First-principles data

Q: What does DFT (PBEsol) give for Cs2GeI4 (I4/mmm)?
A: The volume is 45.3 A^3/atom.

Task: estimate the r2SCAN meta-GGA result for orthorhombic UMoC2 (uranium molybdenum carbide) (Pnma, orthorhombic).
Answer: G-modulus 145 GPa, tensile modulus 365 GPa, Poisson's ratio 0.25, theoretical density 11.7 g cm⁻³, modulus of hydrostatic compression 244 GPa and universal anisotropy 0.08

Q: What does r2SCAN meta-GGA give for AgAlP2S6 (Fdd2) (remark: signs depend on the cell's orientation)?
A: The NLO coefficient d33 is 6.26 pm/V, the NLO coefficient d32 is 2.35 pm/V and the NLO coefficient d31 is -1.34 pm/V.

Q: What does r2SCAN meta-GGA give for a neutral As antisite on the Cu site (AsCu) in hexagonal Sr2PdCuAs2 (strontium palladium copper arsenide) (P-6m2, hexagonal) (24-atom cell)?
A: The average nearest-neighbor outward relaxation at the defect site is 0.232 Å and the displacement d_max of the most displaced host atom is 0.232 Å.

Task: estimate the r2SCAN+rVV10 result for the ZnO2H2(010)/RuGa2(010) interface.
Answer: work of separation per unit area 1.32 J/m2, d_min (film–substrate) 1.98 Å and interface dipole -0.39 eV

Q: What does r2SCAN+rVV10 give for Ag2AsPSe4 (P1)?
A: The G-modulus is 9.0 GPa, the tensile modulus is 23.8 GPa, the Poisson's ratio is 0.32, the theoretical density is 5.17 g cm⁻³, the modulus of hydrostatic compression is 19.3 GPa and the universal anisotropy is 5.7.

Task: estimate the r2SCAN meta-GGA result for Ag3Au3Sn2 (C2/m).
Answer: color coordinate L* 87, a* value 0.00, color parameter b* 1 and C* 1

Q: What does r2SCAN with HSE06 band edges give for the Ti self-interstitial (Ti_{i}) in orthorhombic TiSn7O16 (titanium tin oxide) (Immm, orthorhombic) (remark: further charges may be stable)?
A: The charge-state transition level (4+/3+) referenced to the VBM is 1.98 eV, the charge-state transition level (4+/3+) under the CBM is 1.41 eV, the charge-state transition level (3+/2+) referenced to the VBM is 2.94 eV, the charge-state transition level (2+/1+) referenced to the VBM is 3.33 eV and the charge-state transition level (2+/1+) under the CBM is 0.06 eV.

Task: estimate the r2SCAN meta-GGA result for In2GeS5 (C2/m).
Answer: theoretical density 3.92 g cm⁻³, E_hull (compound itself excluded from the hull) 15 meV atom⁻¹ and crystal binding energy relative to isolated atoms 3.55 eV per atom

Task: estimate the r2SCAN meta-GGA result for CaNi2In2 (C2/m).
Answer: number of electrons in occupied 3d states per Ni atom 9.0, centre of gravity of the occupied Ni 3d states with respect to the Fermi energy -1.69 eV, number of electrons in occupied 5s states per In atom 1.3, centre of gravity of the occupied In 5s states with respect to the Fermi energy -5.87 eV, number of electrons in occupied 5p states per In atom 2.4 and centre of gravity of the occupied In 5p states with respect to the Fermi energy -2.89 eV

Q: What does r2SCAN+rVV10 give for the Ni2Si(001)/NiAs(10-10) interface?
A: The work of separation per unit area is 2.92 J/m2, the d_min (film–substrate) is 2.25 Å and the contact potential difference V_CPD is -0.548 eV.

Q: What does r2SCAN+rVV10 give for monolayer YOI stacked on monolayer WS2?
A: The adhesion energy is 13.7 meV Å⁻², the vertical distance between the layers is 3.61 Å and the interface dipole is -0.0609 eV.

Q: What does r2SCAN meta-GGA give for tetragonal HfTaSi (hafnium tantalum silicide) (I4/mmm, tetragonal)?
A: The D(EF) is 0.38 per eV per atom.

Q: What does r2SCAN+rVV10 give for one silver and one indium atom with their lattice sites swapped in tetragonal AgIn3P2Se2 (P-4m2, tetragonal) (charge: 0)?
A: The defect formation energy E_form of a closely spaced antisite pair is 0.66 eV.

Q: What does r2SCAN meta-GGA give for chalcopyrite NaPN2 (I-42d)?
A: The static dielectric constant ε0 is 9.3.

Q: What does r2SCAN+U give for Li2Fe4O3F8 (P-1)?
A: The net magnetic moment μ is 0.00 μB per atom.

Q: What does r2SCAN+rVV10 give for orthorhombic RbZnNpS3 (rubidium zinc neptunium sulfide) (Cmcm, orthorhombic)?
A: The formation enthalpy is -1.59 eV per atom.

Q: What does DFT-LDA give for tetragonal intermetallic Ti3Ga (I4/mmm, tetragonal)?
A: The N(E) within ~0.2 eV of EF is 0.952 states/eV per atom and the average Fermi velocity is 2.553 10⁵ m/s.

Q: What does r2SCAN with HSE06 band edges give for HfO2 with a V3Pd metal gate (remark: a learned potential made the glass; doubtful)?
A: The hole injection barrier is 3.954 eV.

Task: estimate the r2SCAN meta-GGA result for tetragonal intermetallic Ca3YSn12 (P4/mmm, tetragonal).
Answer: C11 79.8 GPa, C12 38.8 GPa, C13 38.6 GPa, C33 81.2 GPa, C44 31.1 GPa and C66 29.1 GPa

Q: What does r2SCAN meta-GGA give for rhombohedral CuSc2SeS3 (R-3m, rhombohedral)?
A: The centre of gravity of the occupied S 3p states with respect to the Fermi energy is -2.42 eV.

Q: What does r2SCAN meta-GGA give for monoclinic ordered IrGe0.5Si0.5 (P21/m, monoclinic)?
A: The number of electrons in occupied 5d states per Ir atom is 8.1, the centre of gravity of the occupied Ir 5d states with respect to the Fermi energy is -3.15 eV, the number of electrons in occupied 4s states per Ge atom is 1.4, the centre of gravity of the occupied Ge 4s states with respect to the Fermi energy is -9.34 eV, the number of electrons in occupied 4p states per Ge atom is 2.7 and the centre of gravity of the occupied Ge 4p states with respect to the Fermi energy is -4.28 eV.

Task: estimate the r2SCAN+rVV10 result for SbP5 (Cm) (at 300 K).
Answer: median heat-carrier MFP 25 nm, median group velocity vg of the heat carriers 2.7 km/s and median relaxation time τ of the heat carriers 7.6 ps

Task: estimate the r2SCAN+SOC result for electrons in BiMgO2F (P4mm).
Answer: highest power factor normalised by the relaxation time at 300 K 2.6 ×10¹⁰ W/(m K² s), highest power factor normalised by the relaxation time at 600 K 7.3 ×10¹⁰ W/(m K² s) and highest power factor normalised by the relaxation time at 900 K 13 ×10¹⁰ W/(m K² s)